DFT results

We ran r2SCAN on orthorhombic TiRu$_6$Si$_5$ (Cmmm) and found that its theoretical E$_{gap}$ is 0.00 eV.
When trigonal ZnPtAsO$_6$ (P-31c) is calculated with HSE06, the theoretical E$_{gap}$ is 0.00 eV.
When orthorhombic Co$_2$NiSi$_2$ (Pmma) is calculated with HSE06, the theoretical E$_{gap}$ is 0.00 eV.
When orthorhombic Ba$_2$Pd$_3$As$_3$ (Immm) is calculated with r2SCAN, the theoretical E$_{gap}$ is 0.00 eV.
When tetragonal Ti$_2$In (I4/mmm) is calculated with r2SCAN, the theoretical E$_{gap}$ is 0.00 eV.
We ran HSE06 on CaCl2-type CaBr2 (Pnnm) and found that its theoretical E$_{gap}$ is 5.93 eV.
When monoclinic CdZn$_3$Se$_2$Te$_2$ (Cm) (+3.6% (001) biaxial strain, out-of-plane dimension fixed) is calculated with GLLB-SC, the theoretical E$_{gap}$ is 0.88 eV.
When tetragonal CuRuO$_5$ (I4/mmm) is calculated with r2SCAN+rVV10, the theoretical E$_{gap}$ is 0.11 eV.
When cubic GdB$_6$ (gadolinium hexaboride) (Pm-3m) (using the r²SCAN-relaxed structure) is calculated with LAK, the theoretical E$_{gap}$ is 0.00 eV.
When monoclinic AgPO$_2$ (Pm) is calculated with MS2, the theoretical E$_{gap}$ is 1.17 eV.
We ran HSE06 on K2CeBiS4 (P2/m) and found that its theoretical E$_{gap}$ is 2.75 eV.
We ran HSE06 on monoclinic Ba$_6$Sb$_3$As (P2$_1$/c) and found that its theoretical E$_{gap}$ is 1.36 eV.